{"formula": "hexagonal Li3Ga", "sg": "P63/mmc", "xc": "r2SCAN", "solar absorption efficiency of a flat surface [%]": 19, "localised surface plasmon Q factor (−ε_1/ε_2) for 300 nm light": 0.90, "reflectance R at λ = 300 nm [%]": 65, "visible light transmittance of a film 10 nm thick [%]": 38}
{"formula": "monoclinic Ba2MgGa3", "sg": "Cm", "xc": "r2SCAN", "solar absorption efficiency of a flat surface [%]": 46, "localised surface plasmon Q factor (−ε_1/ε_2) for 300 nm light": 0.84, "reflectance R at λ = 300 nm [%]": 58, "visible light transmittance of a film 10 nm thick [%]": 19, "polarised reflectance contrast ΔR at 300 nm [points]": 14}